Computed values

When BaHgO<sub>2</sub> (R-3m) is calculated with DFT-LDA, the volume of the unit cell (hexagonal axes, 12 atoms) is 263.0 Å³.
When Cu<sub>2</sub>ZnBr<sub>4</sub> (P-42m) is calculated with DFT (PBEsol), the volume of the unit cell is 171.4 Å³ and the number of atoms in the cell is 7.